Simulation summary

r²SCAN gives La3InO6 [Cmc21] (at 600 K) a percentage ratio of third-order to harmonic forces under classical thermal sampling of 25, a percentage of the inverse lifetime of heat-carrying phonons due to four-phonon collisions of 13 and a coherences' conductivity κC as a percentage of total lattice thermal conductivity of 30.
r2SCAN+rVV10 gives TlErP₂Se₆ [No. 4] (evaluated at temperature T = 300 K) a percentage ratio of third-order to harmonic forces under classical thermal sampling of 17, a percentage of the inverse lifetime of heat-carrying phonons due to four-phonon collisions of 11 and a coherences' conductivity κC as a percentage of total lattice thermal conductivity of 14.
r²SCAN predicts that CuScSeS [No. 12] (evaluated at temperature T = 300 K) has a percentage ratio of third-order to harmonic forces under classical thermal sampling of 22, a percentage of the inverse lifetime of heat-carrying phonons due to four-phonon collisions of 14 and a coherences' conductivity κC as a percentage of total lattice thermal conductivity of 5.
r²SCAN gives LiYSiO₄ [No. 14] (evaluated at temperature T = 300 K) a percentage ratio of third-order to harmonic forces under classical thermal sampling of 14, a percentage of the inverse lifetime of heat-carrying phonons due to four-phonon collisions of 4 and a coherences' conductivity κC as a percentage of total lattice thermal conductivity of 6.
r2SCAN+U predicts that CaNi2O3(O2) [Pmmn] (at 300 K) has a percentage ratio of third-order to harmonic forces under classical thermal sampling of 17, a percentage of the inverse lifetime of heat-carrying phonons due to four-phonon collisions of 10 and a coherences' conductivity κC as a percentage of total lattice thermal conductivity of 3.
r²SCAN gives TiGeO₄ [No. 119] (evaluated at temperature T = 300 K) a percentage ratio of third-order to harmonic forces under classical thermal sampling of 12, a percentage of the inverse lifetime of heat-carrying phonons due to four-phonon collisions of 4 and a coherences' conductivity κC as a percentage of total lattice thermal conductivity of 2.
r²SCAN gives KSi2N3 [Cmc21] (at 300 K) a percentage ratio of third-order to harmonic forces under classical thermal sampling of 12, a percentage of the inverse lifetime of heat-carrying phonons due to four-phonon collisions of 3 and a coherences' conductivity κC as a percentage of total lattice thermal conductivity of 1.
r2SCAN+U gives nickel orthotitanate [No. 227] (evaluated at temperature T = 300 K) a percentage ratio of third-order to harmonic forces under classical thermal sampling of 17, a percentage of the inverse lifetime of heat-carrying phonons due to four-phonon collisions of 4 and a coherences' conductivity κC as a percentage of total lattice thermal conductivity of 2.
r2SCAN+rVV10 gives BaSrAs4 [Pm] (at 600 K) a percentage ratio of third-order to harmonic forces under classical thermal sampling of 29, a percentage of the inverse lifetime of heat-carrying phonons due to four-phonon collisions of 10 and a coherences' conductivity κC as a percentage of total lattice thermal conductivity of 11.
r2SCAN+rVV10 gives Rh₂Te₂IBr [No. 8] (evaluated at temperature T = 600 K) a percentage ratio of third-order to harmonic forces under classical thermal sampling of 24, a percentage of the inverse lifetime of heat-carrying phonons due to four-phonon collisions of 8 and a coherences' conductivity κC as a percentage of total lattice thermal conductivity of 3.
r²SCAN gives sodium aluminum molybdate [No. 15] (evaluated at temperature T = 300 K) a percentage ratio of third-order to harmonic forces under classical thermal sampling of 14, a percentage of the inverse lifetime of heat-carrying phonons due to four-phonon collisions of 24 and a coherences' conductivity κC as a percentage of total lattice thermal conductivity of 30.
r²SCAN gives ordered Mg₀.₇₅Zn₀.₂₅O [No. 215] (evaluated at temperature T = 300 K) a percentage ratio of third-order to harmonic forces under classical thermal sampling of 18, a percentage of the inverse lifetime of heat-carrying phonons due to four-phonon collisions of 4 and a coherences' conductivity κC as a percentage of total lattice thermal conductivity of 2.